Simulation summary

When orthorhombic Ca3Ni4Si4 (Immm, orthorhombic) is calculated with Meep, on r2SCAN, the contrast for dense lines and spaces on the mask is 97.0 % and the mask ΔBF between two pitches is 6.7 nm.